DFT results

[DFT-HSE06] NaLiF2 (P3m1): theoretical smallest direct band-gap energy Eg,dir = 8.56 eV
[DFT-r2SCAN] BaZnBr4 (P-42_1c): theoretical smallest direct band-gap energy Eg,dir = 4.51 eV
[DFT-HSE06] Na3CrS4 (I-43m): theoretical smallest direct band-gap energy Eg,dir = 0.44 eV
[DFT-HSE06] Ca3Ho4O9 (C2/m) (remark: 4f levels left out): theoretical smallest direct band-gap energy Eg,dir = 5.00 eV